{"compound": "NbReS2Se2", "space_group": "No. 187", "method": "r2SCAN+D3(BJ)", "unit-cell volume [Å³]": 119.5, "number of atoms in the cell": 6}
{"compound": "SnO", "space_group": "No. 36", "method": "rev-vdW-DF2", "unit-cell volume (16 atoms) [Å³]": 287.8, "volume per atom [Å³]": 17.99}
{"compound": "Hg2AsBr", "space_group": "No. 160", "method": "SevenNet-0 (machine-learned potential)", "unit cell volume (hexagonal axes) [Å³]": 401.7, "number of atoms in the cell": 12}
{"compound": "Ga2AlN2Sb", "space_group": "P3m1", "method": "PET-MAD-S 1.6 (machine-learned potential)", "cell volume (6 atoms) [Å³]": 97.40}
{"compound": "SbSeS", "space_group": "Cm", "method": "r2SCAN+D3(BJ)", "unit cell volume (Z = 8) [Å³]": 617.9}
{"compound": "Pb2SeTe", "space_group": "No. 25", "method": "B3LYP", "volume of the conventional unit cell [Å³]": 141.7, "number of formula units Z": 1, "volume per atom [Å³]": 35.43}
{"compound": "BeB2O4", "space_group": "I-42d", "method": "DFT-r2SCAN", "volume of the unit cell [Å³]": 183.4, "number of formula units Z": 4}
{"compound": "CsRb3Br8", "space_group": "Cm", "method": "optPBE-vdW", "cell volume [Å³]": 1032, "number of formula units Z": 2}
{"compound": "MgYAu2Hg2", "space_group": "No. 164", "method": "DFT-PBEsol", "unit-cell volume [Å³]": 124.3, "number of formula units Z": 1, "volume per atom [Å³]": 20.71}
{"compound": "NiMnO2F2", "space_group": "No. 65", "method": "rVV10", "remark": "not the ground state", "cell volume V [Å³]": 129.0, "number of formula units Z": 2}
{"compound": "AgCrHfS4", "space_group": "No. 74", "method": "DFT-r2SCAN", "unit cell volume (28 atoms) [Å³]": 570.9, "volume per atom [Å³]": 20.39}
{"compound": "Sc6InGa2N9", "space_group": "No. 162", "method": "PET-OMat-S+D3(BJ) (machine-learned potential)", "unit-cell volume [Å³]": 198.8, "number of atoms in the cell": 18, "volume per atom [Å³]": 11.04}
{"compound": "TiNbN2", "space_group": "Pmm2", "method": "MACE-MPA-0 (machine-learned potential)", "volume of the unit cell [Å³]": 41.48, "number of formula units Z": 1}
{"compound": "TaBO4", "space_group": "I41/amd", "method": "DFT-r2SCAN", "unit cell volume (Z = 4) [Å³]": 212.2}
{"compound": "AlGaSSe2", "space_group": "No. 9", "method": "PET-MAD-S 1.6 (machine-learned potential)", "cell volume V (Z = 4) [Å³]": 486.0}
{"compound": "ordered GaP0.25As0.5Sb0.25", "space_group": "No. 6", "method": "PET-MAD-S 1.6 (machine-learned potential)", "unit cell volume [Å³]": 188.2, "number of atoms in the cell": 8}
{"compound": "ordered Zn2In0.75Ga1.25O5", "space_group": "No. 1", "method": "DFT-r2SCAN", "conventional cell volume [Å³]": 416.9, "number of atoms in the cell": 36}
{"compound": "ordered Si0.5Ge0.5", "space_group": "No. 58", "method": "PET-OMAD-S (machine-learned potential)", "unit cell volume (8 atoms) [Å³]": 169.6}
{"compound": "Tl2ZnF4", "space_group": "No. 139", "method": "PET-MAD-S 1.6 (machine-learned potential)", "volume of the unit cell [Å³]": 233.9, "number of atoms in the cell": 14, "volume per atom [Å³]": 16.71}
{"compound": "TiPdAu", "space_group": "No. 107", "method": "SOGGA", "unit cell volume [Å³]": 92.69, "number of atoms in the cell": 6, "volume per atom [Å³]": 15.45}
{"compound": "Cu3Cr8GeS16", "space_group": "No. 160", "method": "DFT-r2SCAN", "conventional cell volume (hexagonal axes, Z = 3) [Å³]": 1458}
{"compound": "ordered Ga0.5Al0.5N", "space_group": "No. 156", "method": "DFT-PBEsol", "unit-cell volume (4 atoms) [Å³]": 43.68, "volume per atom [Å³]": 10.92}
{"compound": "LaNiGa", "space_group": "P-62m", "method": "DFT-r2SCAN", "unit cell volume [Å³]": 176.8, "number of atoms in the cell": 9}
{"compound": "La6Ti5TcSb5AsO36", "space_group": "No. 5", "method": "DFT-r2SCAN", "unit cell volume [Å³]": 1459, "number of atoms in the cell": 108, "volume per atom [Å³]": 13.51}
{"compound": "Li3CaMnN3", "space_group": "No. 148", "method": "DFT-r2SCAN", "unit cell volume (hexagonal axes, Z = 6) [Å³]": 517.4}
{"compound": "SmMnSbO", "space_group": "No. 129", "method": "DFT-r2SCAN", "unit cell volume (8 atoms) [Å³]": 162.6}
{"compound": "Co4SnGe7", "space_group": "P-43m", "method": "DFT (LDA)", "unit-cell volume (12 atoms) [Å³]": 178.8, "volume per atom [Å³]": 14.90}
{"compound": "Mg3PdAu5Zn3", "space_group": "Imm2", "method": "DFT-HSE06", "cell volume [Å³]": 393.4, "number of atoms in the cell": 24}
{"compound": "ordered K0.5Rb0.5TaO3", "space_group": "No. 12", "method": "DFT-PBEsol", "unit-cell volume (40 atoms) [Å³]": 642.9}
{"compound": "Mg2Hg2RhNi", "space_group": "C2", "method": "OFR2", "cell volume [Å³]": 229.7, "number of atoms in the cell": 12}
{"compound": "InGaZnO4", "space_group": "No. 160", "method": "PET-OMat-S (machine-learned potential)", "unit cell volume (hexagonal axes) [Å³]": 255.7, "number of formula units Z": 3, "volume per atom [Å³]": 12.18}
{"compound": "LiBaSeH", "space_group": "No. 129", "method": "MACE-MPA-0 (machine-learned potential)", "cell volume V [Å³]": 190.6, "number of formula units Z": 2, "volume per atom [Å³]": 23.82}